With r2SCAN+D3(BJ), we obtain for As₄SeS₃Br₄ (No. 8) (remark: doubtful: the cell and its end members may not have kept one structure) an energy relative to the composition-weighted average of AsSeBr and AsSBr in their P21/m forms of -2.037 meV atom⁻¹.